[r²SCAN+rVV10] PbIBr (Pnma, No. 62): volume of the conventional unit cell (12 atoms) = 403.6 Å³
[DFT-PBEsol] AgBSi (P6₃/mmc, No. 194): unit cell volume (Z = 2) = 82.44 Å³
[DFT-PBEsol] ZnIn₂SnN₄ (Pm, No. 6): unit cell volume (Z = 1) = 116.1 Å³
[DFT-r2SCAN] ScMo₅ (C2/m, No. 12): volume of the conventional unit cell (12 atoms) = 194.9 Å³
[DFT-HSE06] BaSr₂MgTe₄ (P1̄, No. 2): conventional cell volume = 577.9 Å³, number of atoms in the cell = 16, volume per atom = 36.12 Å³
[DFT-r2SCAN] Zr3Ru3SiP2 (P-62m): cell volume (9 atoms) = 138.7 Å³
[DFT-PBEsol] Ga₃NAs₂ (Imm2, No. 44): unit cell volume (12 atoms) = 219.0 Å³
[DFT-HSE06] CuAlOTe (P4/nmm): unit cell volume = 122.6 Å³, number of formula units Z = 2
[DFT-r2SCAN] Mg₂HfV (P4/nmm, No. 129): unit-cell volume (8 atoms) = 160.6 Å³, volume per atom = 20.08 Å³
[PBEsol+D3(BJ)] BaMg2Sb2 (P-3m1): volume of the unit cell = 151.0 Å³, number of atoms in the cell = 5, volume per atom = 30.20 Å³
[r²SCAN+rVV10] Ba₅Bi₂Te₂S₆ (P3̄m1, No. 164): volume of the unit cell = 485.5 Å³, number of formula units Z = 1, volume per atom = 32.37 Å³
[HISS] NbCoMo4 (Cmm2): cell volume = 177.1 Å³, number of atoms in the cell = 12
[DFT-r2SCAN] Heusler HfNi2Al (Fm-3m): volume of the conventional unit cell (16 atoms) = 220.6 Å³, volume per atom = 13.79 Å³
[DFT-PBEsol] TaVN2 (Pmm2): cell volume (Z = 1) = 38.26 Å³, volume per atom = 9.566 Å³
[DFT-r2SCAN] B2 FeCo (Pm3̄m, No. 221): volume of the unit cell = 22.86 Å³, number of formula units Z = 1
[DFT-HSE06] ZnSiPAs (I2₁2₁2₁, No. 24): volume of the unit cell = 325.3 Å³, number of formula units Z = 4
[MACE-MPA-0 (machine-learned potential)] CdHg₂STe₂ (P3m1, No. 156): unit-cell volume (Z = 1) = 202.1 Å³
[DFT-PBEsol] InSiP (R3m): volume of the conventional unit cell (hexagonal axes) = 421.8 Å³, number of formula units Z = 6
[MACE-MPA-0 (machine-learned potential)] HfV₄C₄P (I4/mmm, No. 139): cell volume V = 217.2 Å³, number of atoms in the cell = 20
[MS2] TiMo₃N₄ (P6̄m2, No. 187): cell volume (8 atoms) = 79.11 Å³, volume per atom = 9.889 Å³
[PBE+D3(BJ)] NbTiS₃Se (P3m1, No. 156): volume of the unit cell = 114.3 Å³, number of formula units Z = 1
[DFT-r2SCAN] Cs₄AgCd₃F₁₂ (I4/mmm, No. 139): volume of the conventional unit cell (Z = 2) = 716.4 Å³, volume per atom = 17.91 Å³
[MACE-MPA-0+D3(BJ) (machine-learned potential)] cubic SrZrO₃: unit-cell volume = 72.73 Å³, number of atoms in the cell = 5
[PBE+D3(BJ)] MoTaSe₄ (P6̄m2, No. 187): unit cell volume = 122.9 Å³, number of atoms in the cell = 6